First-principles data

Calculations on RhPt3Ge2 (Pmc21) with r2SCAN meta-GGA yield an average interband contribution to Im(ε) in the 800–2500 nm range of 34.
With r2SCAN meta-GGA, we obtain for tetragonal MgPd14Sb (P4/mmm) an average interband contribution to Im(ε) in the 800–2500 nm range of 53.